Within MACE-MPA-0 (machine-learned potential), a neutral P vacancy (site 2 of 4) in MnCoP6 [C2/m] (32-atom cell, from the pure elements) is found to have a defect formation energy of 2.34 eV. Within DFT-r2SCAN, Na4Cr3UO14 [P-1] is found to have an electron density of states mass of 21 m_e, an effective density of conduction states at 300 K of 2.4e+21 per cm³, a distance to the next conduction band of 0.00 eV, a hole mass of 11 m_e, a hole density of states mass of 12 m_e and an effective density of valence states at 300 K of 1.1e+21 per cm³. Ge/Al0.375Ga0.625As on Ge(110) was studied in HSE06 + SOC (remark: this method failed a lab check: barrier for electrons), where its electron barrier from the first layer into the second equals 0.257 eV. Within DFT-r2SCAN, Mo3Tm2Si4 [P21/c] is found to have a resistivity times mean free path along worst axis of 67.9 ×10⁻¹⁶ Ω m². A statistically disordered mixed crystal of (BixSb1−x)2Te3 (x = 0.1) [R-3m] was studied in DFT-HSE06, where its gaps to the conduction edge at other points (near k = (0, 0.07, 1.04)) equals 0.57 eV, its gaps to the conduction edge at other points (near k = (0.07, 0.07, 0)) equals 0.66 eV, its gaps to the conduction edge at other points (zone-boundary point k = (0.5, 0, 0.5)) equals 0.69 eV and its gaps to the conduction edge at other points (near k = (0.23, 0, 0.8)) equals 0.80 eV. CrBaO3 [C2221] was studied in r²SCAN+U, where its distance to the next valence band of its spin equals 0.00 eV. Conduction electrons in CuBSeS [I212121] was studied in r²SCAN + SOC, where its Seebeck coefficient at 900 K (doping 1e+18 per cm³) equals -630 μV/K, its Seebeck coefficient at 900 K (doping 1e+19 per cm³) equals -432 μV/K, its Seebeck coefficient at 900 K (doping 1e+20 per cm³) equals -240 μV/K and its Seebeck coefficient at 900 K (doping 1e+21 per cm³) equals -90 μV/K. Y2SrBaSe6 [Cm] was studied in MACE-MPA-0+D3(BJ) (machine-learned potential) (remark: doubtful: it relaxed to a cell whose proportions differ from the given one's by over 8%; without LO-TO splitting), where its top optical phonon equals 232 cm⁻¹. Fr2HgSe [Fm-3m] was studied in r²SCAN+rVV10, where its energy above hull equals 42 meV/atom, its density equals 7.46 g/cm³ and its formation energy with spin-orbit coupling equals -0.882 eV/atom. A random alloy of TeO1.25S0.75 [P41212] was studied in DFT-HSE06 (remark: The cell didn't keep the structure that is given, since its atoms moved up to 1.7 Å from their sites and it was strained by 5%, so its values are those of a distorted form), where its calculated band gap equals 2.28 eV. Within DFT-HSE06, KTl2BSe3 [P21/m] is found to have a calculated least direct gap of 1.53 eV, a calculated band gap with spin-orbit coupling of 1.30 eV and a calculated least direct gap with spin-orbit coupling of 1.30 eV. Within r²SCAN+rVV10, columbite-type CaNb2O6(100) deposited on rhombohedral Ba3As2O8(0001) is found to have a work of separation of 1.42 J/m², a shortest distance across of 2.28 Å and an interface dipole of -0.84 eV.